First-principles data

We ran r2SCAN+U on FeP$_2$O$_7$ (C2/m, #12) and found that its maximum spin moment within an atomic sphere is 3.99 Bohr magnetons.
We ran r2SCAN+rVV10 on KGdMgTe3 (Cmcm) and found that its maximum spin moment within an atomic sphere is 7.03 Bohr magnetons and its altermagnetic stabilisation energy, min E$_{other}$ − min E$_{AM}$ is -1.0 meV per magnetic atom.
We ran r²SCAN on LaMn$_2$Al$_{10}$ (Cmcm, #63) and found that its maximum spin moment within an atomic sphere is 2.64 Bohr magnetons and its altermagnetic stabilisation energy, min E$_{other}$ − min E$_{AM}$ is -49 meV per magnetic atom.
When URhGa (P-62m, #189) is calculated with r²SCAN, the maximum spin moment within an atomic sphere is 1.99 Bohr magnetons.
When Rb$_4$AgCu$_3$F$_{12}$ (I4/mmm, #139) is calculated with r2SCAN+U, the maximum spin moment within an atomic sphere is 0.89 Bohr magnetons.
When Hf$_2$VGa$_2$ (P4/mbm, #127) is calculated with r²SCAN, the maximum spin moment within an atomic sphere is 2.17 Bohr magnetons and the altermagnetic stabilisation energy, min E$_{other}$ − min E$_{AM}$ is -123 meV per magnetic atom.
We ran r²SCAN on Sc$_4$NbCo$_5$ (P4/mmm, #123) and found that its maximum spin moment within an atomic sphere is 1.46 Bohr magnetons.
We ran r2SCAN+U on Ba2CoF6 (C2/m) and found that its maximum spin moment within an atomic sphere is 2.61 Bohr magnetons.